First-principles data

Calculations on LiGdGe30Te24Se8 (P1) with r2SCAN+rVV10 yield a unit cell volume of 1696 Å³ and a number of atoms in the cell of 64.
Calculations on Co2Ga2Ge (P-3m1) with r2SCAN+rVV10 yield a unit cell volume of 65.80 Å³, a number of atoms in the cell of 5 and a volume per atom of 13.16 Å³.
With MACE-MPA-0 (machine-learned potential), we obtain for orthorhombic CaMg$_{2}$Se$_{3}$ (calcium magnesium selenide) (Immm, #71) a unit cell volume of 273.9 Å³ and a number of atoms in the cell of 12.
Calculations on BaIn4Si3 (P4/mmm) with GGA-PBE yield a unit cell volume (Z = 1) of 211.2 Å³ and a volume per atom of 26.41 Å³.
Calculations on rhombohedral SrGeF (R-3m, #166) with HSE06 yield a unit cell volume (hexagonal axes, 18 atoms) of 378.6 Å³ and a volume per atom of 21.03 Å³.
With r²SCAN, we obtain for monoclinic Li$_{2}$SrMgP$_{2}$ (lithium strontium magnesium phosphide) (P2/m, #10) a unit cell volume of 232.3 Å³, a number of formula units Z of 2 and a volume per atom of 19.36 Å³.
With GGA-PBEsol, we obtain for Ni9CuAg2 (C2/m) (remark: doubtful: it relaxed to a cell whose proportions differ from the given one's by over 8%) a unit cell volume (24 atoms) of 277.3 Å³.
With PBE+D3, we obtain for tetragonal V$_{5}$Ge$_{3}$ (vanadium germanide) (I4/mcm, #140) a unit cell volume of 426.6 Å³ and a number of atoms in the cell of 32.